Simulation summary

According to a dielectric-dependent hybrid + SOC, the interface of KTa0.25Nb0.75O3 with CaZrO3, pseudomorphic on SrTiO3(001) has a valence-band edge of KTa0.25Nb0.75O3 above that of CaZrO3 of 0.197 eV, a computed band gap of KTa0.25Nb0.75O3 of 3.118 eV and a computed band gap of CaZrO3 of 6.229 eV.
According to a dielectric-dependent hybrid + SOC, β-AlGaO3/β-In0.25Ga1.75O3 on β-Ga2O3(001) (remark: this method failed a lab check: barrier for holes) has a valence-band edge of β-AlGaO3 above that of β-In0.25Ga1.75O3 of -0.116 eV.
According to a dielectric-dependent hybrid + SOC, the interface of PbHfO3 with CaZrO3, pseudomorphic on CaZrO3(001) has a valence-band edge of PbHfO3 above that of CaZrO3 of 1.102 eV, a computed band gap of PbHfO3 of 3.080 eV and a computed band gap of CaZrO3 of 6.155 eV.
According to a dielectric-dependent hybrid + SOC, KTa0.5Nb0.5O3/AgNbO3 on KTa0.5Nb0.5O3(001) has a valence-band edge of KTa0.5Nb0.5O3 above that of AgNbO3 of -0.760 eV, a computed band gap of KTa0.5Nb0.5O3 of 3.29 eV and a computed band gap of AgNbO3 of 2.24 eV.
According to a dielectric-dependent hybrid + SOC, the interface of PbZrO3 with BaHf0.75Sn0.25O3, pseudomorphic on BaHf0.75Sn0.25O3(001) has a valence-band edge of PbZrO3 above that of BaHf0.75Sn0.25O3 of 1.07 eV, a computed band gap of PbZrO3 of 3.25 eV and a computed band gap of BaHf0.75Sn0.25O3 of 5.99 eV.
According to a dielectric-dependent hybrid + SOC, the interface of β-In0.5Ga1.5O3 with β-In0.25Ga1.75O3, pseudomorphic on β-In0.5Ga1.5O3(−201) (remark: this method failed a lab check: barrier for holes) has a valence-band edge of β-In0.5Ga1.5O3 above that of β-In0.25Ga1.75O3 of 0.119 eV.
According to a dielectric-dependent hybrid + SOC, the interface of KNbO3 with Ba0.5Pb0.5TiO3, pseudomorphic on GdScO3(001) has a valence-band edge of KNbO3 above that of Ba0.5Pb0.5TiO3 of -0.766 eV, a computed band gap of KNbO3 of 2.932 eV and a computed band gap of Ba0.5Pb0.5TiO3 of 2.549 eV.
According to a dielectric-dependent hybrid + SOC, the interface of SrSnO3 with BaTiO3, pseudomorphic on La0.5Bi0.5ScO3(001) has a valence-band edge of SrSnO3 above that of BaTiO3 of -0.973 eV, a computed band gap of SrSnO3 of 4.303 eV and a computed band gap of BaTiO3 of 3.119 eV.
According to a dielectric-dependent hybrid + SOC, Ca0.5Pb0.5SnO3/SrSnO3 on Ca0.5Pb0.5SnO3(001) has a valence-band edge of Ca0.5Pb0.5SnO3 above that of SrSnO3 of 1.395 eV, a computed band gap of Ca0.5Pb0.5SnO3 of 3.340 eV and a computed band gap of SrSnO3 of 4.428 eV.
According to HSE06 + SOC, the interface of Al0.0625Ga0.9375N with In0.125Ga0.875N, pseudomorphic on GaN(10−10) (remark: this method failed a lab check: barrier for holes) has a valence-band edge of Al0.0625Ga0.9375N above that of In0.125Ga0.875N of -0.188 eV.
At the a dielectric-dependent hybrid + SOC level, the interface of K0.5Ag0.5NbO3 with Sr0.5Pb0.5TiO3, pseudomorphic on KTa0.5Sb0.5O3(001) shows a valence-band edge of K0.5Ag0.5NbO3 above that of Sr0.5Pb0.5TiO3 of -0.619 eV, a computed band gap of K0.5Ag0.5NbO3 of 2.71 eV and a computed band gap of Sr0.5Pb0.5TiO3 of 2.61 eV.
According to a dielectric-dependent hybrid + SOC, Sr0.5Pb0.5Ti0.75Ge0.25O3/YInO3 on SrTiO3(001) has a valence-band edge of Sr0.5Pb0.5Ti0.75Ge0.25O3 above that of YInO3 of 0.707 eV, a computed band gap of Sr0.5Pb0.5Ti0.75Ge0.25O3 of 2.709 eV and a computed band gap of YInO3 of 4.898 eV.